Calculated properties

r²SCAN run on Y2CoRu [Fm-3m], (111) surface finished: surface energy = 1.42 J m-2
r2SCAN+rVV10 run on CsRb2BP2 [No. 15] finished: electron DOS mass mde = 0.55 mₑ, NC (300 K) = 1e+19 per cm³, gap to the next-higher conduction band = 0.80 eV, mh = 2.1 mₑ, hole density-of-states effective mass = 3.6 mₑ, valence-band effective DOS at 300 K = 1.7e+20 per cm³
GGA-PBEsol run on NiInSn [No. 139], cell parameters taken from NiAuSn (remark: without LO-TO splitting) finished: highest phonon wavenumber at q = 0 (without LO–TO splitting) = 227 cm⁻¹
r²SCAN run on Lu3CuO6 [P-1] finished: electron DOS mass mde = 2.5 mₑ, NC (300 K) = 9.7e+19 per cm³, gap to the next-higher conduction band = 4.73 eV, mh = 1.5 mₑ, hole density-of-states effective mass = 3.9 mₑ, valence-band effective DOS at 300 K = 1.9e+20 per cm³
r2SCAN+rVV10 run on RbTl2RhBr6 [No. 14] finished: cell volume per atom = 31.9 Å^3/atom
r2SCAN+U run on MgTi2Si4O12 [No. 1] finished: electric field gradient Vzz at Mg = -2.06 ×10²¹ V/m², Mg-site field-gradient asymmetry parameter = 0.82, magnitude of the Mg quadrupole coupling constant = 9.92 MHz, highest NQR transition frequency for Mg = 2.70 MHz
r2SCAN+rVV10 run on AuSbF2 [No. 1] finished: enthalpy of formation = -1.62 eV/atom
r²SCAN run on L12 TaRh3 finished: average linear thermal expansion coefficient at 300 K = 7.5 ppm/°C, mean coefficient of linear thermal expansion from 300 to 1000 K = 7.9 ppm/°C, direction-averaged linear thermal expansivity at 300 K from a full quasi-harmonic calculation = 7.8 ppm/°C, electronic contribution to the CTE = 0.1 ppm/°C, average Gruneisen parameter at 300 K = 2.30, thermal pressure coefficient at 300 K = 6.3 MPa/K
dielectric-dependent PBE0 run on amorphous Zr0.9Al0.1O1.67N0.19 on Si (remark: a learned potential made the glass; this method failed its lab check) finished: calculated insulator band gap = 4.816 eV
r²SCAN run on Fe6Ni5Rh [Cmmm] finished: Rh magnetic moment = 0.66 Bohr magnetons
r²SCAN run on Pd7Ag3 [No. 12] finished: Pd 4d PDOS at EF (states/eV/Pd atom) = 1.13, Ag 4d PDOS at EF (states/eV/Ag atom) = 0.092
r²SCAN run on Ti3NiPt2 [No. 65] finished: logarithmic derivative of the magnetic moment with respect to volume = 0.89, bulk modulus under hydrostatic loading = 192 GPa
r²SCAN run on Y3InN [No. 221] finished: unscreened plasma frequency = 3.13 eV, square root of the mean-square Fermi velocity = 4.61 ×10⁵ m/s, ρ0 × λ = 23.1 ×10⁻¹⁶ Ω m²
r²SCAN run on delafossite LaCuO2 [No. 166], temperature: 300 finished: lattice thermal conductivity along [001] at 300 K obtained by solving the BTE with r2SCAN force constants = 20.03 W/(m K)
r²SCAN run on Mg4In4Sn5 [No. 87] finished: Mg–Sn nearest-neighbor distance = 3.14 Å, In–Sn nearest-neighbor distance = 3.19 Å
PBEsol+DMFT at 600 K run on Co2GeS4 [No. 31], double counting: following, bands: pbesol, kelvin: 600 finished: share of the density of states projected onto magnetic ions at the poorer gap edge in dynamical mean-field theory (0 if there is no gap or a wide band sets it) = 59 %